DFT results

At the r²SCAN+rVV10 level, BiMnSe2Br (space group C2/m, No. 12) shows an E_form of -0.78 eV atom⁻¹. At the DFT-r2SCAN level, triclinic copper tungstate shows an E_form of -1.79 eV atom⁻¹. Experiment gives CuWO4 (P-1) a formation enthalpy of -1105 kJ/mol (298 K). According to DFT-r2SCAN, α-germanium telluride (space group R3m, No. 160) has an E_form of -0.03 eV atom⁻¹. Experimentally, it has a formation enthalpy of -7.8 kcal/mol, or -0.169 eV/atom (298 K). At the DFT-PBEsol level, TiRuAl2 (space group F-43m, No. 216) shows an E_form of -0.56 eV atom⁻¹. At the r²SCAN+U level, NaNiInF6 (space group P321, No. 150) shows an E_form of -2.71 eV atom⁻¹. At the DFT-r2SCAN level, In2PbP2 (space group P63/mmc, No. 194) shows an E_form of -0.18 eV atom⁻¹. At the DFT-r2SCAN level, HfTaCu2 (space group P-6m2, No. 187) shows an E_form of 0.31 eV atom⁻¹. According to r²SCAN+rVV10, Si2H3O(OH)Cl2 (space group P1, No. 1) has an E_form of -1.18 eV atom⁻¹.